Computed values

r²SCAN+rVV10 gives LaScGa (P4/nmm) a unit cell volume of 158.4 Å³, a number of atoms in the cell of 6 and a volume per atom of 26.40 Å³.
r2SCAN gives PdPt4 (Immm) a cell volume V (10 atoms) of 152.2 Å³ and a volume per atom of 15.22 Å³.
r2SCAN gives Cd2ZnInGaAs2Se2S (Cm) a unit-cell volume (Z = 2) of 509.4 Å³ and a volume per atom of 25.47 Å³.
LDA gives TaTe2 (P63/mmc) a cell volume of 148.8 Å³ and a number of atoms in the cell of 6.
PBE0 predicts that CsErZnTe3 (Cmcm) has a cell volume of 879.8 Å³ and a number of formula units Z of 4.
r2SCAN predicts that MgNi2Ga (P4/mmm) has a unit cell volume of 50.31 Å³, a number of atoms in the cell of 4 and a volume per atom of 12.58 Å³.
r2SCAN gives KAsTe3 (Immm) a cell volume V of 720.9 Å³ and a number of atoms in the cell of 20.
r²SCAN+rVV10 gives WSe5 (P21) a unit cell volume of 633.4 Å³ and a number of atoms in the cell of 24.
r²SCAN+U predicts that Pb9Mn3O16 (P-4n2) has a cell volume V of 908.9 Å³, a number of atoms in the cell of 56 and a volume per atom of 16.23 Å³.
r2SCAN gives Fe3Ni3Ge2 (P-4m2) a volume of the conventional unit cell (8 atoms) of 93.92 Å³.
vdW-DF2 gives antiperovskite Sc3SnC a volume of the conventional unit cell of 98.16 Å³ and a number of formula units Z of 1.
TM predicts that HfGeTe (P4/nmm) has a unit cell volume of 123.6 Å³ and a number of formula units Z of 2.
r2SCAN predicts that CaIr2Ge2 (I4/mmm) has a conventional cell volume (10 atoms) of 179.4 Å³.
GFN1-xTB (tight binding) predicts that GaAlP2 (Cm) has a unit cell volume of 350.7 Å³ and a number of formula units Z of 4.
HSE06 gives HgTlAlSeTe3 (P1) a unit cell volume (Z = 1) of 231.2 Å³.
r2SCAN predicts that NiCu4Al2 (Cm) has a unit cell volume of 168.3 Å³ and a number of formula units Z of 2.
r2SCAN gives ZnCr2Te4 (Fd-3m) a cell volume of 1484 Å³ and a number of formula units Z of 8.
r²SCAN+rVV10 gives Sm2NiGeRu2O12 (P312) a conventional cell volume of 216.9 Å³ and a number of formula units Z of 1.
r2SCAN predicts that LiRh2Tl (Fm-3m) has a unit cell volume of 245.8 Å³, a number of formula units Z of 4 and a volume per atom of 15.36 Å³.
HSE06+D3 predicts that Ag2PbHgTe2Se2 (C2) has a unit cell volume (16 atoms) of 478.9 Å³.
r²SCAN+rVV10 predicts that SnGeS2 (Pm) has a unit cell volume (4 atoms) of 93.04 Å³ and a volume per atom of 23.26 Å³.
r²SCAN+rVV10 predicts that HgAlSiSb3 (Pm) has a unit cell volume (72 atoms) of 1991 Å³ and a volume per atom of 27.65 Å³.
PET-OMat-S (machine-learned potential) predicts that In7AlN4P4 (P3m1) has a cell volume (16 atoms) of 323.2 Å³ and a volume per atom of 20.20 Å³.
HSE06 predicts that Hf5Al4 (P63/mcm) has a cell volume of 346.7 Å³ and a number of atoms in the cell of 18.
PET-OMAD-S (machine-learned potential) gives Zr2NbRu3Si3 (Amm2) a unit cell volume (18 atoms) of 273.6 Å³.
PET-OMat-S+D3(BJ) (machine-learned potential) gives MgZnTh2N4 (Pmm2) a volume of the conventional unit cell of 123.7 Å³ and a number of atoms in the cell of 8.
vdW-DF-cx predicts that RbKMg2Sb2 (P4mm) has a unit cell volume (6 atoms) of 197.8 Å³ and a volume per atom of 32.97 Å³.
PET-OMAD-S (machine-learned potential) gives Zr5Al3C (P63/mcm) a cell volume V of 327.0 Å³, a number of atoms in the cell of 18 and a volume per atom of 18.17 Å³.
r²SCAN+rVV10 gives Au4Bi2S (C2/m) a volume of the unit cell (154 atoms) of 3494 Å³.
r2SCAN gives Ta5Au (Cmmm) a volume of the conventional unit cell (12 atoms) of 213.2 Å³ and a volume per atom of 17.77 Å³.
PBE gives Si2CGe (P3m1) a unit cell volume of 62.27 Å³ and a number of formula units Z of 1.
PBE gives Ag2FCl (R-3m) a conventional cell volume (hexagonal axes, 12 atoms) of 221.6 Å³.